Computed values

| Formula | Symmetry | System | Method | Remark | Result |
|---|---|---|---|---|---|
| La3Cd2As6 | C2/m | - | r2SCAN | - | bulk modulus 70 GPa |
| Fm-3m HoS(100) on C2/m Ga2O3(100) | - | - | r²SCAN+rVV10 | - | shortest distance across 2.24 Å; interface dipole -1.34 eV |
| BePtO3 | R-3c | - | HSE06 | - | computed least direct gap 2.62 eV |
| MgCu2SiTe3S | Pc | - | r2SCAN | - | median energy of the optical transitions 4.503 eV |
| Ba5Eu8Zn4O21 | I4/m | - | r2SCAN | - | elastic constant (C16) 3.2 GPa |
| Y3RuPt2InSn2 | Amm2 | - | r2SCAN | - | states at the Fermi level per eV per atom of its element (Y 4d) 0.73; states at the Fermi level per eV per atom of its element (Ru 4d) 1.32; states at the Fermi level per eV per atom of its element (Pt 5d) 0.17; states at the Fermi level per eV per atom of its element (In 5s) 0.022; states at the Fermi level per eV per atom of its element (In 5p) 0.73; states at the Fermi level per eV per atom of its element (Sn 5s) 0.022 |
| CoAgTe4 | P2/m | at 1 GPa | BEEF-vdW | - | volume 26 Å³/atom |
| Rb2SnI2Br4 | I4/mmm | - | r²SCAN with spin–orbit coupling | - | r2SCAN gap with the coupling 0.79 eV |
| NiSn4 | P3_121 | same cell size and shape as IrSn4 | PBEsol | - | elastic constant C33 110.6 GPa; elastic constant C44 26.44 GPa; Poisson's ratio (Hill average) 0.325; longitudinal speed of sound in a polycrystal 3.522 km/s; transverse speed of sound in a polycrystal 1.794 km/s; elastic Debye temperature 210.8 K |
| Y3HfGa12 | P4/mmm | - | r2SCAN | - | plasma frequency 5.59 eV; rms Fermi velocity 8.22 ×10⁵ m/s; resistivity times mean free path 14.3 ×10⁻¹⁶ Ω m²; lowest plasma frequency 5.18 eV; highest plasma frequency 5.78 eV; resistivity times mean free path along best axis 13.3 ×10⁻¹⁶ Ω m² |
| LaYTe3 | Cmcm | hole self-trapping | r²SCAN+rVV10 | no self-trapped carrier was found | trapping energy 0.00 eV |
| LuBi2O4I | P4/mmm | - | r²SCAN shifted to the HSE06 gap with spin–orbit coupling | - | refractive index at 589 nm (across c) 2.82; refractive index at 589 nm (along c) 2.62 |